Calculations on monoclinic Cs₂O₁₁Sb₄ (C2/m, #12) with r2SCAN yield a B/G of 1.95, a vl of 5.17 km s⁻¹, a transverse acoustic velocity of 2.85 km s⁻¹, a vm of 3.18 km s⁻¹, a θ_Debye of 374 K and a κ_min of 0.94 W/mK.

Calculations on orthorhombic CuGaTiZn (Pmmm, #47) with r2SCAN yield a maximum ρλ over the transport axes of 19.6 ×10⁻¹⁶ Ω m².